Computed values

lithium strontium aluminum silicide LiSr2AlSi2 in Ibam by r²SCAN → total magnetic moment 0.00 μB per formula unit
chromium beryllium boride Cr2BeB2 in Immm by r²SCAN → total magnetic moment 0.00 μB per formula unit
ScTc4As2 in P42/mnm by r²SCAN → total magnetic moment 0.00 μB per formula unit
Mn3SiGe in R-3m by LDA (remark: another spin order may be lower) → total magnetic moment 3.98 μB per formula unit
Ti2Ni-type Mg2Pd by revTPSS → total magnetic moment 0.00 μB per formula unit
radium hafnium vanadium oxide RaHf3V8O24 in P-1 by r2SCAN+U (remark: the magnetic order is undecided) → total magnetic moment 2.00 μB per formula unit
PrCr2Si2C in P4/mmm by r²SCAN (remark: 4f moments left out) → total magnetic moment 0.00 μB per formula unit
La2Mn2O3Se2 in I4/mmm by r²SCAN → total magnetic moment 0.00 μB per formula unit
Bi2TeO6 in Cmce by r2SCANh → total magnetic moment 0.00 μB per formula unit
Fe-Pd-Mn-Ni compound FePdMnNi in C2/m by r²SCAN (remark: another spin order may be lower) → total magnetic moment 7.31 μB per formula unit
nickel platinum phosphide NiPtP4 in P-1 by r2SCAN+D4 → total magnetic moment 0.00 μB per formula unit
yttrium gold sulfide YAuS2 in P6_3/mmc by r²SCAN → total magnetic moment 0.00 μB per formula unit